Computed values

Formula; Space group; Case; Method; Result
K3CuS2; R-3c, #167; -; an optimally tuned hybrid with spin-orbit coupling; computed band gap Eg 4.47 eV
YPdF7; P21/c, #14; -; r²SCAN; electron effective mass m* 5.80 m₀
Rb2Li2SiO4; P-1; at 300 K; r²SCAN; "ω at 50% κph accumulation (100 nm grains) 50 cm-1; ω at 90% κph accumulation (100 nm grains) 364 cm-1"
CsCo2PuBr8; R-3, #148; -; r2SCAN+U; crystal density 4.56 g/cc